formula & symmetry & case & method & remark & result \\
\hline
HfTiCSb & P6$_{3}$mc, No. 186 & - & HSE06 & - & volume 16.0 Å^3/atom \\
Pd$_{4}$CuIn$_{5}$ & P3m1, No. 156 & biaxially strained by +2% in the (0001) plane, cell otherwise fixed & PBEsol & - & density of states N(E) averaged over approximately E$_{F}$ ± 0.2 eV 0.445 states/eV per atom; strain energy 7.480 meV atom⁻¹; average in-plane stress (tensile positive) 3.241 GPa \\
tin(IV) selenide (SnSe$_{2}$) & P2$_{1}$, No. 4 & - & SevenNet-0 (machine-learned potential) & - & lowest zone-center optical phonon frequency (negative if imaginary) 19.36 1/cm \\
Cu$_{4}$Au$_{4}$Sn & I4/m, No. 87 & - & r2SCAN & - & Sn 5p PDOS per atom integrated over occupied states 2.9; barycentre of the filled part of the Sn 5p band referenced to the Fermi energy -4.01 eV \\
Ba$_{2}$Pd$_{3}$Ga$_{4}$Ge & P-4m2, No. 115 & - & r2SCAN & - & average net Bader charge per Ba atom 1.25 e; average net Bader charge per Pd atom -0.86 e; average net Bader charge per Ga atom 0.15 e; average net Bader charge per Ge atom -0.51 e \\
MnIr$_{3}$Al$_{4}$(001) surface & Pmmm, No. 47 & IrAl-terminated, with MnAl beneath & r2SCAN & - & work function 4.62 eV \\
Ag2Al2SO3 & Pc & - & DD-RSH-CAM & - & calculated band gap E$_{g}$ 3.27 eV \\
HfZr$_{3}$N$_{2}$ & P-3m1, No. 164 & - & r2SCAN & metallic, and in good metals electrons carry most of the heat & B/G 1.99; compressional wave velocity 5.74 km s⁻¹; transverse sound velocity 3.15 km s⁻¹; Debye-averaged speed of sound 3.51 km s⁻¹; Debye temperature (Θ$_{D}$) 414 K; κ$_{min}$ 1.0 W m-1 K-1 \\
Y$_{6}$C$_{4}$Te & Cmcm, No. 63 & - & r2SCAN & - & ε$_{2}$^inter(3 eV) 7.7; ε$_{2}$^inter(5 eV) 6.6 \\
zinc-blende BeS & F-43m & -0.75% biaxial strain in the (110) plane & SevenNet-0+D3(BJ) (machine-learned potential) & - & volume 13.9 Å^3/atom \\
monolayer PtTeSe stacked on monolayer MoSTe & - & - & r2SCAN+rVV10 & unreliable, as it has next to no gap & E$_{b}$ 16.7 meV Å⁻²; van der Waals gap 3.62 Å \\
LaGaSe2 & P21 & at 1 GPa & PBEsol & - & a-axis lattice constant 4.030 Å; lattice parameter b 6.800 Å; unit-cell edge length c 7.165 Å; theoretical density 6.458 g/cm^3; avg. NN distance r$_{NN}$ 2.707 Å; minimum first-shell distance around Ga 2.493 Å \\
TiSi$_{5}$C$_{6}$ & P3m1, No. 156 & - & HSE06 & - & enthalpy of formation -0.25 eV atom⁻¹ \\
Ca$_{2}$ZrTiSi$_{2}$O$_{10}$ & P-1, No. 2 & N substitutional on O, atomic position 2i: 0.39, 0.24, 0.57 & HSE06 & - & transition level ε(3+/2+) measured from the VBM 0.69 eV; transition level ε(3+/2+) measured down from the CBM 4.32 eV; transition level ε(2+/+) measured from the VBM 1.95 eV; transition level ε(2+/+) measured down from the CBM 3.07 eV; transition level ε(+/-) measured from the VBM 2.32 eV; transition level ε(+/-) measured down from the CBM 2.69 eV \\
BaAuSi(100) surface & P2$_{1}$3, No. 198 & - & r2SCAN & - & surface energy γ 0.78 J m⁻² \\
CdBeTe2 & Pna21 & - & r2SCAN+rVV10 & - & calculated band gap E$_{g}$ 2.30 eV \\